{"compound": "tetragonal Cs2HgCl2F2", "space_group": "I4/mmm", "method": "r2SCAN+rVV10", "Cs 5p electron count per atom (filled states)": 6.0, "DOS-weighted average of E − E_VBM over occupied Cs 5p states [eV]": -6.13, "Hg 5d electron count per atom (filled states)": 9.9, "DOS-weighted average of E − E_VBM over occupied Hg 5d states [eV]": -4.76, "Cl 3p electron count per atom (filled states)": 5.7, "DOS-weighted average of E − E_VBM over occupied Cl 3p states [eV]": -1.53}
{"compound": "SrHgSnS4", "space_group": "Ama2", "method": "r2SCAN+rVV10", "Hg 5d electron count per atom (filled states)": 9.9, "DOS-weighted average of E − E_VBM over occupied Hg 5d states [eV]": -6.06, "Sn 5s electron count per atom (filled states)": 1.2, "DOS-weighted average of E − E_VBM over occupied Sn 5s states [eV]": -8.30, "Sn 5p electron count per atom (filled states)": 2.0, "S 3p electron count per atom (filled states)": 4.9}
{"compound": "LiDyZrS4", "space_group": "Imma", "method": "r²SCAN", "Dy 5d electron count per atom (filled states)": 1.8, "Zr 4d electron count per atom (filled states)": 2.5, "S 3p electron count per atom (filled states)": 4.8, "DOS-weighted average of E − E_VBM over occupied S 3p states [eV]": -1.90}
{"compound": "monoclinic BaWO3(SeO3)", "space_group": "P2_1/c", "method": "r²SCAN", "Ba 5p electron count per atom (filled states)": 5.9, "DOS-weighted average of E − E_VBM over occupied Ba 5p states [eV]": -10.26, "W 5d electron count per atom (filled states)": 3.2, "DOS-weighted average of E − E_VBM over occupied W 5d states [eV]": -3.70, "Se 4p electron count per atom (filled states)": 2.1, "DOS-weighted average of E − E_VBM over occupied Se 4p states [eV]": -4.74}
{"compound": "orthorhombic In4Ga5Bi", "space_group": "Pmmn", "method": "r²SCAN", "In 5s electron count per atom (filled states)": 1.2, "occupied In 5s band center relative to the Fermi level [eV]": -4.95, "In 5p electron count per atom (filled states)": 1.7, "Ga 4s electron count per atom (filled states)": 1.2, "occupied Ga 4s band center relative to the Fermi level [eV]": -5.86, "Ga 4p electron count per atom (filled states)": 1.9}
{"compound": "tetragonal ZrTiSnO6", "space_group": "P4_2nm", "method": "r²SCAN", "Zr 4d electron count per atom (filled states)": 1.7, "DOS-weighted average of E − E_VBM over occupied Zr 4d states [eV]": -3.44, "Ti 3d electron count per atom (filled states)": 1.9, "DOS-weighted average of E − E_VBM over occupied Ti 3d states [eV]": -3.40, "Sn 5s electron count per atom (filled states)": 0.6, "DOS-weighted average of E − E_VBM over occupied Sn 5s states [eV]": -6.71}
{"compound": "tetragonal ordered LaSb0.5P0.5", "space_group": "P4/mmm", "method": "r2SCAN+rVV10", "La 5d electron count per atom (filled states)": 1.9, "La 4f electron count per atom (filled states)": 0.2, "occupied La 4f band center relative to the Fermi level [eV]": -1.16, "Sb 5s electron count per atom (filled states)": 1.5, "occupied Sb 5s band center relative to the Fermi level [eV]": -8.47, "Sb 5p electron count per atom (filled states)": 3.8}
{"compound": "rhombohedral Cs2U3HfO12", "space_group": "R-3m", "method": "r²SCAN", "Hf 5d electron count per atom (filled states)": 1.6, "DOS-weighted average of E − E_VBM over occupied Hf 5d states [eV]": -3.18, "O 2p electron count per atom (filled states)": 4.6, "DOS-weighted average of E − E_VBM over occupied O 2p states [eV]": -2.09}
{"compound": "orthorhombic Y7Ga3N2", "space_group": "Cmmm", "method": "r²SCAN", "Y 4d electron count per atom (filled states)": 1.9, "occupied Y 4d band center relative to the Fermi level [eV]": -2.19, "Ga 4s electron count per atom (filled states)": 1.2, "occupied Ga 4s band center relative to the Fermi level [eV]": -6.14, "Ga 4p electron count per atom (filled states)": 2.5, "occupied Ga 4p band center relative to the Fermi level [eV]": -1.61}
{"compound": "tetragonal Pd6BiSb", "space_group": "P4/mmm", "method": "r²SCAN", "Pd 4d electron count per atom (filled states)": 9.4, "occupied Pd 4d band center relative to the Fermi level [eV]": -3.02, "Bi 6s electron count per atom (filled states)": 1.7, "occupied Bi 6s band center relative to the Fermi level [eV]": -11.53, "Bi 6p electron count per atom (filled states)": 3.0, "occupied Bi 6p band center relative to the Fermi level [eV]": -4.72}
{"compound": "NiPdPtAu", "space_group": "P4mm", "method": "r²SCAN", "Au 5d electron count per atom (filled states)": 9.7, "occupied Au 5d band center relative to the Fermi level [eV]": -4.26}
{"compound": "orthorhombic VFe3Ga", "space_group": "Cmcm", "method": "r²SCAN", "V 3d electron count per atom (filled states)": 3.9, "occupied V 3d band center relative to the Fermi level [eV]": -2.34, "Fe 3d electron count per atom (filled states)": 6.8, "occupied Fe 3d band center relative to the Fermi level [eV]": -2.72, "Ga 4s electron count per atom (filled states)": 1.3, "occupied Ga 4s band center relative to the Fermi level [eV]": -7.83}
{"compound": "orthorhombic Ba2CaMnN4", "space_group": "Pbca", "method": "r²SCAN", "Ba 5p electron count per atom (filled states)": 5.9, "occupied Ba 5p band center relative to the Fermi level [eV]": -13.11, "Mn 3d electron count per atom (filled states)": 5.0, "occupied Mn 3d band center relative to the Fermi level [eV]": -4.51, "N 2p electron count per atom (filled states)": 4.3, "occupied N 2p band center relative to the Fermi level [eV]": -3.12}
{"compound": "cubic Zr6ZnBi", "space_group": "Pm-3", "method": "r²SCAN", "Bi 6p electron count per atom (filled states)": 3.6, "occupied Bi 6p band center relative to the Fermi level [eV]": -3.83}
{"compound": "orthorhombic Na2NiPdF8", "space_group": "Cmmm", "method": "r2SCAN+U", "Ni 3d electron count per atom (filled states)": 8.1, "DOS-weighted average of E − E_VBM over occupied Ni 3d states [eV]": -2.08, "Pd 4d electron count per atom (filled states)": 7.5, "DOS-weighted average of E − E_VBM over occupied Pd 4d states [eV]": -4.35, "F 2p electron count per atom (filled states)": 5.6, "DOS-weighted average of E − E_VBM over occupied F 2p states [eV]": -3.17}
{"compound": "V4GeC2", "space_group": "Cmcm", "method": "r²SCAN", "C 2p electron count per atom (filled states)": 3.3, "occupied C 2p band center relative to the Fermi level [eV]": -4.51}
{"compound": "LaClF2", "space_group": "Cmcm", "method": "r²SCAN", "F 2p electron count per atom (filled states)": 5.5, "DOS-weighted average of E − E_VBM over occupied F 2p states [eV]": -3.17}
{"compound": "cubic TiNi2Zn", "space_group": "Fm-3m", "method": "r²SCAN", "Ti 3d electron count per atom (filled states)": 3.1, "occupied Ti 3d band center relative to the Fermi level [eV]": -2.43, "Ni 3d electron count per atom (filled states)": 8.9, "occupied Ni 3d band center relative to the Fermi level [eV]": -2.25, "Zn 3d electron count per atom (filled states)": 9.9, "occupied Zn 3d band center relative to the Fermi level [eV]": -7.29}
{"compound": "KCuCoSe3", "space_group": "P21/m", "method": "r²SCAN", "K 3p electron count per atom (filled states)": 6.0, "occupied K 3p band center relative to the Fermi level [eV]": -14.38, "Cu 3d electron count per atom (filled states)": 9.6, "occupied Cu 3d band center relative to the Fermi level [eV]": -2.64, "Co 3d electron count per atom (filled states)": 7.7, "occupied Co 3d band center relative to the Fermi level [eV]": -1.64}
{"compound": "triclinic C10H13Cl2N3O4", "space_group": "P-1", "method": "r2SCAN+rVV10", "N 2p electron count per atom (filled states)": 3.8, "DOS-weighted average of E − E_VBM over occupied N 2p states [eV]": -5.39, "Cl 3p electron count per atom (filled states)": 5.1, "DOS-weighted average of E − E_VBM over occupied Cl 3p states [eV]": -3.13}
{"compound": "NpOsSi", "space_group": "Pnma", "method": "r²SCAN", "Si 3p electron count per atom (filled states)": 2.5, "occupied Si 3p band center relative to the Fermi level [eV]": -3.71}
{"compound": "hexagonal YAuZn", "space_group": "P6_3/mmc", "method": "r²SCAN", "Y 4d electron count per atom (filled states)": 2.3, "occupied Y 4d band center relative to the Fermi level [eV]": -2.40, "Au 5d electron count per atom (filled states)": 9.6, "occupied Au 5d band center relative to the Fermi level [eV]": -4.97, "Zn 3d electron count per atom (filled states)": 10, "occupied Zn 3d band center relative to the Fermi level [eV]": -7.40}
{"compound": "monoclinic ordered CoAs0.25P0.75", "space_group": "Pm", "method": "r²SCAN", "Co 3d electron count per atom (filled states)": 8.0, "occupied Co 3d band center relative to the Fermi level [eV]": -2.59, "As 4s electron count per atom (filled states)": 1.6, "occupied As 4s band center relative to the Fermi level [eV]": -12.49, "As 4p electron count per atom (filled states)": 3.5, "occupied As 4p band center relative to the Fermi level [eV]": -5.22}
{"compound": "triclinic C13H13N3O5", "space_group": "P-1", "method": "r2SCAN+rVV10", "C 2p electron count per atom (filled states)": 2.7, "DOS-weighted average of E − E_VBM over occupied C 2p states [eV]": -5.29, "H 1s electron count per atom (filled states)": 0.6, "DOS-weighted average of E − E_VBM over occupied H 1s states [eV]": -6.26, "O 2p electron count per atom (filled states)": 4.5, "DOS-weighted average of E − E_VBM over occupied O 2p states [eV]": -4.54}
{"compound": "cubic LiTl2AlF6", "space_group": "Fm-3m", "method": "r²SCAN", "F 2p electron count per atom (filled states)": 5.7, "DOS-weighted average of E − E_VBM over occupied F 2p states [eV]": -3.39}
{"compound": "monoclinic Ag8Zn4In", "space_group": "C2/m", "method": "r²SCAN", "In 5p electron count per atom (filled states)": 3.1, "occupied In 5p band center relative to the Fermi level [eV]": -3.31}
{"compound": "cubic lutetium stannate", "space_group": "Fd-3m", "method": "r²SCAN", "Sn 5p electron count per atom (filled states)": 0.9, "DOS-weighted average of E − E_VBM over occupied Sn 5p states [eV]": -3.74, "O 2p electron count per atom (filled states)": 5.0, "DOS-weighted average of E − E_VBM over occupied O 2p states [eV]": -2.23}
{"compound": "Ag3V4S8", "space_group": "Cm", "method": "r²SCAN", "Ag 4d electron count per atom (filled states)": 9.8, "DOS-weighted average of E − E_VBM over occupied Ag 4d states [eV]": -3.87, "V 3d electron count per atom (filled states)": 3.7, "DOS-weighted average of E − E_VBM over occupied V 3d states [eV]": -2.19, "S 3p electron count per atom (filled states)": 4.7, "DOS-weighted average of E − E_VBM over occupied S 3p states [eV]": -3.50}
{"compound": "triclinic C20H15Br2NO", "space_group": "P-1", "method": "r2SCAN+rVV10", "C 2p electron count per atom (filled states)": 2.8, "DOS-weighted average of E − E_VBM over occupied C 2p states [eV]": -4.86, "H 1s electron count per atom (filled states)": 0.7, "DOS-weighted average of E − E_VBM over occupied H 1s states [eV]": -5.88, "O 2p electron count per atom (filled states)": 4.6, "DOS-weighted average of E − E_VBM over occupied O 2p states [eV]": -3.61}
{"compound": "La2Ni2Zn", "space_group": "P4/mbm", "method": "r²SCAN", "Zn 3d electron count per atom (filled states)": 10, "occupied Zn 3d band center relative to the Fermi level [eV]": -7.09}
{"compound": "monoclinic Gd2HfO5", "space_group": "C2/c", "method": "r²SCAN", "Gd 5d electron count per atom (filled states)": 1.2, "DOS-weighted average of E − E_VBM over occupied Gd 5d states [eV]": -2.19, "Gd 4f electron count per atom (filled states)": 7.1, "DOS-weighted average of E − E_VBM over occupied Gd 4f states [eV]": -1.99, "Hf 5d electron count per atom (filled states)": 1.7, "DOS-weighted average of E − E_VBM over occupied Hf 5d states [eV]": -2.74}
{"compound": "trigonal K2CoAgH6", "space_group": "P-3m1", "method": "r²SCAN", "K 3p electron count per atom (filled states)": 6.0, "DOS-weighted average of E − E_VBM over occupied K 3p states [eV]": -13.50, "Co 3d electron count per atom (filled states)": 8.0, "DOS-weighted average of E − E_VBM over occupied Co 3d states [eV]": -0.74, "Ag 4d electron count per atom (filled states)": 9.8, "DOS-weighted average of E − E_VBM over occupied Ag 4d states [eV]": -3.29}